Computed values

Au3Ta in No. 123; r²SCAN; width of the hyperbolic energy window 0.00 eV; metric chroma (C*) 14.5; CIELAB lightness 80; colour coordinate a* 0.00; b* value 14; minimum plasma frequency over polarization directions 5.15 eV
ZnAgZr in No. 187; r²SCAN-L; volume per atom 18 Å³ per atom
hexagonal Gd2O3; r²SCAN; E_form -3.7 eV per atom [observed: Gd2O3 (phase not stated): formation enthalpy -1816 kJ/mol (from heat of combustion of Gd metal)]
Cd2HgO3 in No. 166; r²SCAN shifted to the HSE06 gap; refractive index n (λ → ∞) 2.29; high-frequency relative permittivity 5.26; refractive index n (λ = 589 nm) 2.40; zero-frequency electronic birefringence Δn(0) 0.240; Δn at 589 nm 0.327; direct-transition absorption onset at α = 1 × 10⁴ cm⁻¹ 1.53 eV
AlAgSiO4 in No. 82; PET-MAD-S 1.6+D3(BJ) (machine-learned potential); lowest zone-center optical phonon frequency (negative if imaginary) 74.21 cm⁻¹; orientation-averaged phonon thermal conductivity at 300 K 3.376 W/m-K; lattice thermal conductivity perpendicular to the c axis at 300 K 3.621 W/m-K; κ_L along the c axis at 300 K 2.886 W/m-K; directionally averaged lattice thermal conductivity at 300 K without isotope scattering 3.383 W/m-K
ZnSc2Se4 in Fd-3m; r²SCAN with spin–orbit coupling (remark: The undoped crystal's own electrons and holes change the coefficient by 10 μV/K or more up to 10¹⁸ per cm³ at 600 K and up to 10¹⁹ at 900 K, and the second set's often at heavier doping and lower temperature too. Those values, of which some even have their sign reversed, hang on the gap, and on giving electrons and holes the same relaxation time. r2SCAN usually makes a gap too narrow. HSE06 gives these bands a gap of 0.85 eV); S_undoped(300 K) -238 μV/K; S_undoped(600 K) -117 μV/K; S_undoped(900 K) -76 μV/K
RhY3Si3 in No. 2, Pt_Rh, 1 out of 4; HSE06; energy of substitution -0.1 eV
Ni9InSb2 in P4/mmm; r²SCAN; volume-normalized absorption cross section of a small nanosphere in water (400–700 nm) 21 μm²/μm³; volume-normalized absorption cross section of a small nanosphere in water (700–1350 nm) 3.0 μm²/μm³
Na3AsS3 in No. 198, Na_i, in the growth environment that most promotes this defect; r²SCAN with HSE06 band edges (remark: further charges may be stable); formation energy E_f of the defect with charge +1 for a Fermi level at the top of the valence band -0.19 eV; formation energy E_f of the defect with charge 0 for a Fermi level at the top of the valence band 1.99 eV
ScSb2Se2S2Br in No. 12, +2% uniaxial deformation along [010], cell otherwise fixed; SevenNet-0+D3(BJ) (machine-learned potential) (remark: without LO-TO splitting); top zone-centre optical mode 271 cm⁻¹
pyrochlore Lu2V2O7 in Fd-3m, +1.2% uniaxial strain along [110]; MACE-MPA-0 (machine-learned potential); lowest zone-center optical phonon frequency (negative if imaginary) 37.11 cm⁻¹
GaHgSbTe in No. 160; r²SCAN with spin–orbit coupling (remark: The undoped crystal's own electrons and holes change the coefficient by 10 μV/K or more up to 10¹⁸ per cm³ at 300 K, up to 10¹⁹ at 600 K and up to 10²⁰ at 900 K, and the second set's often at heavier doping and lower temperature too. Those values, of which some even have their sign reversed, hang on the gap, and on giving electrons and holes the same relaxation time. r2SCAN can close a real gap. HSE06 gives these bands a gap of 0.01 eV); a-axis electrical conductivity per relaxation time σ/τ of the undoped material at 300 K 0.54 ×10¹⁸ per Ω m s; a-axis electrical conductivity per relaxation time σ/τ of the undoped material at 600 K 1.7 ×10¹⁸ per Ω m s; a-axis electrical conductivity per relaxation time σ/τ of the undoped material at 900 K 3.7 ×10¹⁸ per Ω m s; σ_cc/τ at zero doping and T = 300 K 0.18 ×10¹⁸ per Ω m s; σ_cc/τ at zero doping and T = 600 K 0.57 ×10¹⁸ per Ω m s; σ_cc/τ at zero doping and T = 900 K 1.2 ×10¹⁸ per Ω m s
Tl2SrO4 in Pnma, at 300 K; r²SCAN; cubic anharmonic force as a percentage of the harmonic force at classical thermal displacements 19; Γ_4ph as a percentage of Γ_total for heat-carrying phonons 8; percentage of κ_lat carried by phonon coherences 18
Zn4AgAu2 in No. 166, (0001)-oriented surface, 20.7 Å thick layer; GAM; D(E) averaged from about 0.2 eV below to about 0.2 eV above E_F 0.302 states/eV per atom
Li2KPSe4 in No. 121; r²SCAN+rVV10; shear modulus μ 15.7 GPa; Young's modulus E 39.7 GPa; Poisson ratio (ν) 0.27; D_calc 3.42 g/cm³; bulk modulus 27.4 GPa; universal anisotropy index A^U 0.32
Ag8Cu in No. 71; r²SCAN; 450 nm reflectance 76 %; 550 nm reflectance 92 %; 633 nm reflectance 96 %; 650 nm reflectance 96 %
TaFeCa2O6 in No. 11; r²SCAN+U shifted to the HSE06 gap; direct-transition absorption onset at α = 1 × 10⁴ cm⁻¹ 3.78 eV; calculated E_onset − E_g 0.34 eV; direct contribution to the absorption coefficient at 589 nm 0.00 per μm; ideal solar cell efficiency for a 0.5 μm thick absorber with direct absorption only 0.5 %
ordered Sn0.2Ge0.4Si0.4 in No. 160; vdW-DF3-opt1; D(E) averaged from about 0.2 eV below to about 0.2 eV above E_F 0.030 states/eV per atom
La4AsTeSe2 in No. 10; r²SCAN+rVV10; ⟨q_Bader⟩(La) 1.56 e; ⟨q_Bader⟩(As) -1.83 e; ⟨q_Bader⟩(Te) -1.40 e; ⟨q_Bader⟩(Se) -1.51 e
AgIr4B3 in No. 47; r²SCAN; 450 nm reflectance 46 %; 550 nm reflectance 43 %; 633 nm reflectance 44 %; 650 nm reflectance 45 %
Sb2Se2S in No. 62; r²SCAN+D4; D_calc 5.24 g/cm³; decomposition energy (negative if stable) -1 meV atom⁻¹
amorphous aluminum titanium tellurium oxide (Al0.34Ti0.13Te0.53O1.83); r²SCAN+rVV10 (remark: a learned potential made the glass); average Born dynamical charge of aluminum 3.14 e; average Born dynamical charge of oxygen -2.09 e; average Born dynamical charge of tellurium 4.07 e; average Born dynamical charge of titanium 4.66 e
AlAs; HSE06 with spin-orbit coupling where it matters, averaged at 300 K, over all directions; average effective mass of holes with the HSE06 hybrid functional 0.56 m_0
Li2TaNbO4 in Amm2; r²SCAN+rVV10; shear modulus μ 119 GPa; Young's modulus E 292 GPa